With DFT-r2SCAN, we obtain for In2Ta2O5 in Cmcm a volume of the unit cell of 653.0 Å³, a number of formula units Z of 4 and a volume per atom of 18.14 Å³.